Ba₂Al₂GeSi [Pmm2, No. 25]; rev-vdW-DF2; ρ 4.29 g cm⁻³; DOS at EF 0.52 per eV per atom
NaCl-type BaTe, +0.75% axial strain in the [110] direction; PBEsol; VRH Poisson's ratio 0.265; longitudinal wave velocity of the polycrystalline aggregate 3.258 km/s; polycrystalline shear wave velocity 1.843 km/s; Debye temperature derived from elastic moduli 175.5 K
TiSeS [P3̄m1, No. 164]; linear response in PBEsol; electron-phonon mass enhancement parameter λ 0.46
Tm8Ir3Au5 [Pm-3m]; r2SCAN; E_f -0.98 eV per atom